Simulation summary

orthorhombic CdBe4S3Te2 (No. 44) (shear strain of +2.25% between the [001] and [100] directions) was studied in HLE16, where its orientationally averaged effective hole mass (harmonic average) equals 0.557 m_0. Within r²SCAN, tetragonal La2HfN2S2 (No. 139) is found to have an atomic volume of 19 Å³ per atom. Within HSE, tetragonal Mg2ZnN2 (No. 139) is found to have an atomic volume of 16 Å³ per atom. Within r²SCAN, orthorhombic Ca3CrN4 (No. 62) is found to have an electron density-of-states effective mass of 2.0 m_0, a conduction band effective density of states Nc at 300 K of 7.1e+19 per cm³, an energy difference between the first and second conduction bands of 0.21 eV, a hole effective mass mh* of 1.7 m_0, a mdh* of 2.5 m_0 and a Nv at 300 K of 9.6e+19 per cm³.